When Sr2LuNbO6 in C2/m is calculated with MACE-MPA-0 (machine-learned potential), the unit cell volume is 283.9 Å³ and the number of atoms in the cell is 20.